Simulation summary

hexagonal CoCu2 intermetallic [P-6m2], (11-20) surface plane, 7.4 Å film / GGA-PBEsol / near-Fermi-level density of states (DOS, window half-width ≈ 0.2 eV) 0.836 states/eV per atom / max. atomic spin moment ms 1.817 μ_B
Mg3PtO2(BO3)2 [C2/m], electrons / HSE06 with spin–orbit coupling (remark: The electrons are so heavy that they may hop rather than move in bands, which the calculation assumes) / maximum power factor divided by relaxation time at 300 K 14 ×10¹⁰ W/(m K² s) / maximum power factor divided by relaxation time at 600 K 18 ×10¹⁰ W/(m K² s) / maximum power factor divided by relaxation time at 900 K 19 ×10¹⁰ W/(m K² s)
rhombohedral TlCeTe2 (thallium cerium telluride) [R-3m] / r2SCAN+rVV10 / absolute value of the spin moment μS at the Ce site (SOC included) 1.04 μ_B
orthorhombic Ag5BiTe4 (silver bismuth telluride) [Pmmn] / r2SCAN+rVV10 / band center ε_5s − E_VBM of occupied Te states -11.49 eV / per-atom electron population of the occupied Te(5p) states 4.6 / band center ε_5p − E_VBM of occupied Te states -3.00 eV
tetragonal Ba2MnSe2F2 [P-4m2] / r²SCAN / C11 94.7 GPa / C12 25.0 GPa / C13 39.0 GPa / C33 60.5 GPa / C44 33.4 GPa / C66 21.1 GPa
cubic Mg3BiN (magnesium bismuth nitride) [Pm-3m], hydrogen in an interstitial position (H_i), in the growth that favours it most / r2SCAN with HSE06 band edges / ΔHf (EF = E_VBM + Eg/2) 1.43 eV
CsK2HgBr5 [Immm] / HSE / theoretical energy gap 2.41 eV
AlInGaBAs4 [Pm] / GGA-PBEsol / lowest zone-centre optic mode frequency (negative when imaginary) 51.67 cm^-1